DFT results

Within r²SCAN+rVV10, K3PbS3 (space group C2/m) is found to have a formation energy of -1.04 eV per atom.

Within r²SCAN+rVV10, AgBi₂SbS₅ (space group No. 36) is found to have a formation energy of -0.32 eV per atom.

Ga₄SnS₇ (space group No. 7) was studied in LAK, where its formation energy equals -0.83 eV per atom.

Tl₂MoCl₆ (space group No. 139) was studied in r²SCAN+U+rVV10, where its formation energy equals -1.20 eV per atom.

Within rev-vdW-DF2, zinc oxide is found to have a formation energy of -1.55 eV per atom. In the lab, it shows a formation enthalpy of -348.28 kJ/mol, or -1.8048 eV/atom (zincite, 298 K).

KRbTiF4Cl2 (space group Cm) was studied in LDA, where its formation energy equals -2.98 eV per atom.

dicalcium silicate (space group No. 15) was studied in PBEsol, where its formation energy equals -3.10 eV per atom. As measured, Ca2SiO4 (β (larnite), P21/c) has a formation enthalpy of -3.339 eV/atom (298.15 K).

Cr₃CoP₄ (space group No. 6) was studied in r2SCAN, where its formation energy equals -0.50 eV per atom.

MgZn₂Al₃Sb₃Te₃ (space group No. 8) was studied in r2SCAN, where its formation energy equals -0.48 eV per atom.

Within r2SCAN, Ti₂TaW₂Mo₄ (space group No. 12) is found to have a formation energy of -0.12 eV per atom.

Within r2SCAN, Mg₃MnRh₄ (space group No. 47) is found to have a formation energy of -0.47 eV per atom.

HgSbP (space group P3m1) was studied in r²SCAN+rVV10, where its formation energy equals 0.12 eV per atom.

Within SCAN+rVV10, WTiRu₂C₄ (space group No. 25) (remark: doubtful: it includes the strain energy of another functional's geometry) is found to have a formation energy of 0.06 eV per atom.

Within HSE06, Fe6ZnGe (space group P4/mmm) (remark: doubtful: it relaxed to a cell whose proportions differ from the given one's by over 8%) is found to have a formation energy of -0.05 eV per atom.

ZrTiNb2Si8 (space group C222) was studied in LDA (remark: doubtful: it includes the strain energy of another functional's geometry), where its formation energy equals -0.64 eV per atom.

Within r2SCAN, YbYV₂O₈ (space group No. 119) is found to have a formation energy of -3.18 eV per atom.